Simulation summary

Compound, Space group, Case, Theory, Lowest optical phonon frequency at Γ (imaginary shown as negative) [cm⁻¹]
ZnSiSO2, Pmc21, at 4 GPa, r²SCAN+rVV10, 85.74